DFT results

Compound	Symmetry	experiment	Functional	Result
KFeZrS3	Cmcm, #63	-	DFT-r2SCAN	states at the Fermi level per eV per atom of its element (Fe 3d) 1.06; states at the Fermi level per eV per atom of its element (Zr 4d) 0.19; states at the Fermi level per eV per atom of its element (S 3p) 0.048
blue gold (AuIn2)	-	a = 6.51 Å (CaF2 type)	r2SCAN0	lattice constant a 6.510 Å
LiPaO3	Pnma, #62	-	DFT-r2SCAN	hole mass (along b) 0.49 m_e; hole mass (along c) 1.8 m_e; hole mass (along a) 3.0 m_e
Ta4GaSiC2	P-6m2, #187	-	DFT-r2SCAN	electrons per atom (filled shells, Ta 5d) 4.0; band centre from the Fermi level (filled shells, Ta 5d) -3.69 eV; electrons per atom (filled shells, Ga 4s) 1.1; band centre from the Fermi level (filled shells, Ga 4s) -6.83 eV; electrons per atom (filled shells, Ga 4p) 2.2; band centre from the Fermi level (filled shells, Ga 4p) -3.36 eV